DFT results

| Formula | Space group | Method | Result |
|---|---|---|---|
| HfZr3Au2 | P4mm | DFT (r2SCAN) | (ρλ)_max (worst transport axis) 25.7 ×10⁻¹⁶ Ω m² |
| Y3Ag | Pnma | DFT (r2SCAN) | (ρλ)_max (worst transport axis) 64.6 ×10⁻¹⁶ Ω m² |
| Ca5Au2Sb | I4/mcm | DFT (r2SCAN) | (ρλ)_max (worst transport axis) 38.9 ×10⁻¹⁶ Ω m²; current spin polarisation P 18 % |
| EuCu6P2 | P4/mmm | DFT (r2SCAN) | (ρλ)_max (worst transport axis) 17.0 ×10⁻¹⁶ Ω m²; current spin polarisation P -17 % |